Q: What does WC give for SnPt3O8 (C2/m)?
A: The cell volume V (24 atoms) is 265.8 Å³ and the volume per atom is 11.07 Å³.

Q: What does PBEsol give for ZrTa2Mo6 (P-31m)?
A: The cell volume V is 146.5 Å³ and the number of formula units Z is 1.

Task: estimate the r²SCAN result for RbSrPt2As2 (P-3m1).
Answer: cell volume V (Z = 1) 155.6 Å³ and volume per atom 25.93 Å³

Q: What does r²SCAN give for Tl2ZnF4 (I4/mmm)?
A: The cell volume V is 234.0 Å³ and the number of formula units Z is 2.